DFT results

Compound & Space group & Method & Result \\
\hline
C$_{22}$H$_{22}$Cl$_{2}$CuN$_{2}$O$_{8}$S$_{2}$ & P$\bar{1}$, triclinic & r²SCAN+rVV10 & electric field gradient V$_{zz}$ at Cl 1.12 ×10²¹ V/m²; EFG asymmetry parameter η at the Cl site 0.35; magnitude of the Cl quadrupole coupling constant 2.22 MHz; highest Cl NQR frequency 1.13 MHz \\
KRbSiOSeS & P$\bar{1}$, triclinic & r²SCAN+rVV10 & electric field gradient V$_{zz}$ at Rb -5.05 ×10²¹ V/m²; EFG asymmetry parameter η at the Rb site 0.85; magnitude of the Rb quadrupole coupling constant 16.3 MHz; highest Rb NQR frequency 9.07 MHz; electric field gradient V$_{zz}$ at K 1.65 ×10²¹ V/m²; EFG asymmetry parameter η at the K site 0.84 \\
GaAgGe$_{2}$O$_{6}$ & C2/c, monoclinic & DFT-r2SCAN & electric field gradient V$_{zz}$ at Ag 11.3 ×10²¹ V/m²; EFG asymmetry parameter η at the Ag site 0.83; electric field gradient V$_{zz}$ at Ga -6.46 ×10²¹ V/m²; EFG asymmetry parameter η at the Ga site 0.20; magnitude of the Ga quadrupole coupling constant 26.7 MHz; highest Ga NQR frequency 13.4 MHz \\
RbKZrBr6 & P-31c & r²SCAN+rVV10 & electric field gradient V$_{zz}$ at Rb 1.59 ×10²¹ V/m²; EFG asymmetry parameter η at the Rb site 0.00; magnitude of the Rb quadrupole coupling constant 5.13 MHz; highest Rb NQR frequency 2.56 MHz; electric field gradient V$_{zz}$ at K 0.85 ×10²¹ V/m²; EFG asymmetry parameter η at the K site 0.00 \\